Computed values

When monoclinic CaW2O6 in C2/m, no. 12 is calculated with r2SCAN+U, the N_V (300 K) is 4.5e+20 cm^-3, the splitting between the top valence band and the next same-spin band is 0.03 eV and the absolute energy difference between the majority- and minority-spin VBMs is 2.19 eV.
When triclinic Li4MnO4 in P-1, no. 2 is calculated with r2SCAN+U, the N_V (300 K) is 7.9e+19 cm^-3, the splitting between the top valence band and the next same-spin band is 0.20 eV and the absolute energy difference between the majority- and minority-spin VBMs is 0.52 eV.